Computed values

Within HSE12s, a (110) film of Tl5BiTe4 (about 9 Å thick (on the ordered crystal's own axes), with Ag for the outermost Tl) is found to have a computed min. direct gap of 1.395 eV.
La3IrPt2Sn3 (P-62m) was studied in r²SCAN, where its ⟨ε2^inter⟩ (800–2500 nm) equals 16.
Within r2SCAN+rVV10, Rb3Y2ZrS6 (C2/m) is found to have an imaginary part of the interband dielectric function at 3 eV of 0.45 and an imaginary part of the interband dielectric function at 5 eV of 3.1.
half-Heusler VRuSb (F-43m) was studied in r²SCAN, where its electron polaron coupling constant α equals 0.240, its polaronic binding energy of a conduction electron equals 8.9 meV, its electron effective mass including polaronic renormalisation equals 0.57 m_0, its hole Fröhlich coupling constant equals 0.295, its hole polaron stabilization energy equals 11 meV and its effective mass of the hole polaron equals 0.90 m_0.
LaGdO3 (Pnma) was studied in r2SCAN+U, at the ground state's structure, where its estimated depth of the Ce³⁺ 5d level below the conduction band edge equals 0.44 eV.
Within r²SCAN, Ba2MnNbS6 (R-3m) is found to have a ⟨V_Bader⟩(Ba) of 26.4 Å³, a ⟨V_Bader⟩(Mn) of 9.6 Å³, a ⟨V_Bader⟩(Nb) of 11.6 Å³ and a ⟨V_Bader⟩(S) of 26.3 Å³.
P21/c Ca3WO6(001) on Pnma CuSbS2(001) was studied in r2SCAN+rVV10 with HSE06 band edges, where its valence band step from the substrate to the film equals -1.83 eV and its conduction band step from the substrate to the film equals 1.15 eV.
Within r²SCAN, Sc2PdAl (P4/mmm) is found to have a ħω_p of 3.95 eV, a √⟨v_F²⟩ of 5.26 ×10⁵ m/s, a product of resistivity and mean free path of 17.3 ×10⁻¹⁶ Ω m², a ħω_p,min of 3.55 eV, a highest plasma frequency ωp in any direction of 4.64 eV and a ρλ along the most favorable axis of 12.7 ×10⁻¹⁶ Ω m².
GaCrRuO6 (P42nm) was studied in r2SCAN+U, where its bulk-to-shear modulus ratio equals 2.24, its longitudinal wave velocity equals 8.04 km s⁻¹, its transverse speed of sound equals 4.25 km s⁻¹, its mean sound velocity vm equals 4.75 km s⁻¹, its ΘD equals 656 K and its minimum lattice contribution to the thermal conductivity equals 2.0 W m⁻¹ K⁻¹.
MnAl (Pm-3m) (-1% biaxial strain in the (111) plane) was studied in r²SCAN, where its lowest q = 0 optical phonon frequency ν_opt (minus sign if imaginary) equals 306.9 cm^-1.
Ti3IrGa2 (P4/mmm) was studied in r²SCAN, where its Ti-3d N(EF) per eV per Ti atom equals 1.03, its Ir-5d N(EF) per eV per Ir atom equals 0.46, its Ga-4s N(EF) per eV per Ga atom equals 0.020 and its Ga-4p N(EF) per eV per Ga atom equals 0.16.
The lithium interstitial in CdSO4·H2O (P21/c) was studied in r2SCAN with HSE06 band edges (remark: further charges may be stable), where its number of unpaired electrons (q = +1) equals 0.00 and its number of unpaired electrons (q = 0) equals 1.